When Pd<sub>9</sub>AlIn<sub>2</sub> (space group Immm) (under biaxial strain of +1.6% in the (001) plane) is calculated with DFT (r2SCAN), the lowest ω<sub>opt</sub>(Γ) (< 0 if imaginary) is 57.61 1/cm.
We ran DFT (r2SCAN) on barium yttrium oxide (BaY<sub>2</sub>O<sub>4</sub>) (space group Cmcm) and found that its calculated direct band gap is 3.46 eV.